Calculated properties

SnTiMg2O6 (space group R3), at 300 kelvin; r²SCAN; frequency below which heat is carried (50%) 81 cm-1; frequency below which heat is carried (90%) 188 cm-1